| crystal | symmetry | theory | HSE06 diffusion barrier for interstitial copper along the most favourable path [eV] |
|---|---|---|---|
| Y20Hf9N32 | Cm | HSE06 (on a learned potential's structures, which DFT didn't relax again where its forces were small, with any size correction from that potential's own relaxations, and in HSE06's lattice) | 5.97 |